First-principles data

| formula | symmetry | theory | result |
|---|---|---|---|
| LiLaSb | I4/mmm | r2SCAN | volume of the unit cell (12 atoms) 335.6 Å³ |
| tetragonal Al2PtNb | P4/mmm | r2SCAN-L | volume of the unit cell 62.26 Å³; number of formula units Z 1 |
| GdP5 | P21/m | r2SCAN | volume of the unit cell 248.8 Å³; number of formula units Z 2 |
| BiSbTe3 | P2/m | optB86b-vdW | volume of the unit cell (Z = 2) 337.2 Å³ |